Computed values

compound  space group  system  method  spin splitting of the conduction band minimum from G0W0 on top of r2SCAN+U [eV]  valence band edge spin splitting (G0W0 on r2SCAN+U) [eV]
SrNi4O8  R-3m  start: r²SCAN+U  G₀W₀@r²SCAN+U  0.00  0.00